DFT results

r2SCAN+rVV10 run on film of LaRhO3 (110) [Pnma] on MoS2 (0001) [P6_3/mmc] finished: interface separation energy = 0.90 J m⁻², minimum interfacial distance = 2.32 Å, interfacial dipole energy = -1.03 eV
r2SCAN+rVV10 run on film of CaCO3 (10-14) [R-3c] on KBiS2 (10-11) [R-3m] finished: interface separation energy = 0.355 J m⁻², minimum interfacial distance = 2.59 Å, interfacial dipole energy = 0.123 eV
r2SCAN+rVV10 run on film of Ca2Si (100) [Pnma] on WSe2 (0001) [P6_3/mmc] finished: interface separation energy = 0.576 J m⁻², minimum interfacial distance = 2.94 Å, interfacial dipole energy = -1.49 eV
r2SCAN+rVV10 run on film of RbBr (110) [Fm-3m] on CuGaTe2 (110) [I-42d] finished: interface separation energy = 0.254 J m⁻², minimum interfacial distance = 2.55 Å, interfacial dipole energy = -1.88 eV
r2SCAN+rVV10 run on Immm CsS(011) on I-42m Zr3GeO8(101) finished: interface separation energy = 1.11 J m⁻², minimum interfacial distance = 2.71 Å, interfacial dipole energy = -1.92 eV
r2SCAN+rVV10 run on film of SnO2 (110) [P4_2/mnm] on AlGaN2 (010) [Pmc2_1] [wurtzite (10-10)] finished: interface separation energy = 1.35 J m⁻², minimum interfacial distance = 1.84 Å, interfacial dipole energy = 1.02 eV
r2SCAN+rVV10 run on film of GeO2 (100) [P4_2/mnm] on Li2CN2 (100) [I4/mmm] finished: interface separation energy = 0.47 J m⁻², minimum interfacial distance = 1.92 Å, interfacial dipole energy = 1.59 eV
r2SCAN+rVV10 run on Si2N2O (010) covered by Ir (111) (remark: this method failed its lab check) finished: work of interfacial separation per unit area = 2.36 J m⁻², work of adhesion (lesser of the work of separation and twice the metal surface energy) = 2.36 J m⁻², equilibrium wetting angle θeq = 101 degrees
r2SCAN+rVV10 run on film of CsO (011) [Immm] on SrTiO3 (110) [Pm-3m] finished: interface separation energy = 0.335 J m⁻², minimum interfacial distance = 3.12 Å, interfacial dipole energy = -2.16 eV
r2SCAN+rVV10 run on film of Mo5Si3 (110) [I4/mcm] on AlP (110) [F-43m] (remark: this method failed a lab check: work of separation) finished: interface separation energy = 2.26 J m⁻²
r2SCAN+rVV10 run on film of Ir4Si5 (001) [P2_1/m] on ZnS (110) [F-43m] (remark: this method failed a lab check: work of separation) finished: interface separation energy = 1.30 J m⁻²
r2SCAN+rVV10 run on film of TiN (100) [Fm-3m] on YInO3 (10-10) [P6_3cm] (remark: this method failed a lab check: work of separation) finished: interface separation energy = 1.18 J m⁻²
r2SCAN+rVV10 run on film of Ir4Si5 (001) [P2_1/m] on NbSe2 (0001) [P6_3/mmc] finished: interface separation energy = 1.89 J m⁻², minimum interfacial distance = 2.28 Å, ΔΦ (Ir4Si5 relative to NbSe2) = -1.30 eV
r2SCAN+rVV10 run on film of RbCaF3 (100) [Pm-3m] on B2O3 (10-11) [P3_121], coincidence cell 2 finished: interface separation energy = 0.646 J m⁻², minimum interfacial distance = 1.45 Å, interfacial dipole energy = -2.17 eV
r2SCAN+rVV10 run on Li2O (111) covered by Pt (111) (remark: this method failed a lab check: a work of adhesion's change between two substrates) finished: work of interfacial separation per unit area = 0.860 J m⁻², work of adhesion (lesser of the work of separation and twice the metal surface energy) = 0.860 J m⁻², equilibrium wetting angle θeq = 126 degrees
r2SCAN+rVV10 run on Pbca PdSe2(001) on F-43m GaAs(110) finished: interface separation energy = 0.355 J m⁻², minimum interfacial distance = 2.88 Å, interfacial dipole energy = -0.189 eV
r2SCAN+rVV10 run on P63/mmc MoS2(0001) on P-3m1 CaZn2P2(0001) finished: interface separation energy = 0.41 J m⁻², minimum interfacial distance = 2.88 Å, interfacial dipole energy = -0.01 eV
r2SCAN+rVV10 run on film of FeNi3 (110) [Pm-3m] on InGaAs2 (112) [P-4m2] [zincblende (110)] (remark: this method failed a lab check: work of separation) finished: interface separation energy = 2.88 J m⁻²
r2SCAN+rVV10 run on film of ScPt (111) [Pm-3m] on AuSn (10-11) [P6_3/mmc] finished: interface separation energy = 2.52 J m⁻², minimum interfacial distance = 2.74 Å, ΔΦ (ScPt relative to AuSn) = -1.85 eV
r2SCAN+rVV10 run on Fm-3m GeTe(100) on P63/mmc MoTe2(0001) finished: interface separation energy = 0.38 J m⁻², minimum interfacial distance = 3.79 Å, interfacial dipole energy = -0.01 eV
r2SCAN+rVV10 run on film of Ag2BaS2 (10-11) [P-3m1] on Cu2HgSiSe4 (010) [Pmn2_1] finished: interface separation energy = 0.432 J m⁻², minimum interfacial distance = 2.28 Å, interfacial dipole energy = -0.498 eV
r2SCAN+rVV10 run on film of Li (100) [Im-3m] on CaZnF4 (001) [I4_1/a] (remark: this method failed a lab check: work of separation) finished: interface separation energy = 1.47 J m⁻²
r2SCAN+rVV10 run on film of NbO2 (100) [I4_1/a] on Sc2O2S (0001) [P6_3/mmc] finished: interface separation energy = 0.91 J m⁻², minimum interfacial distance = 1.99 Å, interfacial dipole energy = 0.15 eV
r2SCAN+rVV10 run on I41/amd YPO4(100) on P42/mmc PtS(100), fit 2 finished: interface separation energy = 0.559 J m⁻², minimum interfacial distance = 2.36 Å, interfacial dipole energy = -0.359 eV
r2SCAN+rVV10 run on film of Hf3Te2 (001) [I4/mmm] on TaSi2 (10-10) [P6_422] finished: interface separation energy = 1.09 J m⁻², minimum interfacial distance = 2.75 Å, ΔΦ (Hf3Te2 relative to TaSi2) = 0.26 eV
r2SCAN+rVV10 run on Fm-3m CaS(100) on Pbam PbZrO3(001) finished: interface separation energy = 1.65 J m⁻², minimum interfacial distance = 2.46 Å, interfacial dipole energy = 0.310 eV
r2SCAN+rVV10 run on film of SrAl4O7 (100) [C2/c] on Cu2CdGeSe4 (001) [I-42m] finished: interface separation energy = 0.44 J m⁻², minimum interfacial distance = 1.96 Å, interfacial dipole energy = -0.76 eV
r2SCAN+rVV10 run on Fd-3m Ge(111) on I4/mmm Bi2O2Te(101) finished: interface separation energy = 1.01 J m⁻², minimum interfacial distance = 1.82 Å
r2SCAN+rVV10 run on film of Al (100) [Fm-3m] on ZrPtGe (001) [Pnma] finished: interface separation energy = 3.71 J m⁻², minimum interfacial distance = 2.36 Å, ΔΦ (Al relative to ZrPtGe) = -0.460 eV
r2SCAN+rVV10 run on film of YSe (100) [Fm-3m] on Nb2GaC (0001) [P6_3/mmc] finished: interface separation energy = 2.27 J m⁻², minimum interfacial distance = 2.66 Å, ΔΦ (YSe relative to Nb2GaC) = -2.10 eV
r2SCAN+rVV10 run on film of CuI (110) [F-43m] on Ba4Ta2O9 (10-10) [P6_3/m] finished: interface separation energy = 0.488 J m⁻², minimum interfacial distance = 1.89 Å, interfacial dipole energy = 1.80 eV
r2SCAN+rVV10 run on film of Hf (10-10) [P6_3/mmc] on Ca2Al2O5 (110) [Ima2] (remark: this method failed a lab check: work of separation) finished: interface separation energy = 2.18 J m⁻²